## silver aluminum telluride in I4̄2d, +1.6% uniaxial deformation along [110], cell otherwise fixed
r²SCAN results
lowest ω_opt(Γ) (< 0 if imaginary): 32.68 1/cm
average high-frequency dielectric constant: 7.565
static refractive index n(0) averaged over directions: 2.750

## sulfur in Cmcm
rev-vdW-DF2 results
lowest ω_opt(Γ) (< 0 if imaginary): 63.32 1/cm

## ordered ZrPtSe₃.₅Te₀.₅ in P3m1, +1.5% uniaxial strain parallel to [11̄00]
r²SCAN+D3(BJ) results
lowest ω_opt(Γ) (< 0 if imaginary): 19.19 1/cm

## HgCd3ZnTe5 in R3m
r²SCAN results
lowest ω_opt(Γ) (< 0 if imaginary): 18.02 1/cm
average lattice thermal conductivity at 300 K: 1.736 W/m-K
lattice thermal conductivity perpendicular to the c axis at 300 K: 1.998 W/m-K
lattice thermal conductivity (κ_xx + κ_yy + κ_zz)/3 at 300 K with one isotope per element: 1.753 W/m-K

## FePt₂Ni in P4/mmm, -2.25% uniaxial deformation along [001], cell otherwise fixed
r²SCAN results
lowest ω_opt(Γ) (< 0 if imaginary): 110.4 1/cm

## CsPt₂Se₃ in R3̄m
r²SCAN results
lowest ω_opt(Γ) (< 0 if imaginary): 37.05 1/cm
average lattice thermal conductivity at 300 K: 2.135 W/m-K
lattice thermal conductivity perpendicular to the c axis at 300 K: 3.006 W/m-K
κ_ph ∥ c at 300 K: 0.393 W/m-K
lattice thermal conductivity (κ_xx + κ_yy + κ_zz)/3 at 300 K with one isotope per element: 2.214 W/m-K

## GeTiO₄ in Cc, +2% (100) biaxial strain, out-of-plane dimension fixed
HSE12 results
lowest ω_opt(Γ) (< 0 if imaginary): 20.49 1/cm

## Sr₂CdSe₃ in Immm
r²SCAN+D3(BJ) results
lowest ω_opt(Γ) (< 0 if imaginary): -51.43 1/cm
average high-frequency dielectric constant: 5.995
static refractive index n(0) averaged over directions: 2.449

## LiY₂AuO₂Te₂ in P4̄m2, +2.4% uniaxial strain parallel to [100]
HSE results
lowest ω_opt(Γ) (< 0 if imaginary): 30.83 1/cm

## MgGeP2O8 in C2/m, +1% uniaxial strain along [001]
r²SCAN+D3(BJ) results
lowest ω_opt(Γ) (< 0 if imaginary): 159.2 1/cm
average high-frequency dielectric constant: 2.910
static refractive index n(0) averaged over directions: 1.706

## Zr₂CoIr₃In₂ in C222
GGA-PBEsol results
lowest ω_opt(Γ) (< 0 if imaginary): 36.95 1/cm

## Ru₂CoAl₄ in R3̄m, +2% uniaxial deformation along [112̄0], cell otherwise fixed
GGA-PBEsol results
lowest ω_opt(Γ) (< 0 if imaginary): 94.90 1/cm